Computed values

PET-OMat-S+D3(BJ) (machine-learned potential) run on Sn2Hf2Se3S5 in No. 8 finished: volume of the conventional unit cell (24 atoms) = 562.9 Å³
PW91 run on WSbBi in No. 31 finished: volume of the conventional unit cell (Z = 2) = 154.4 Å³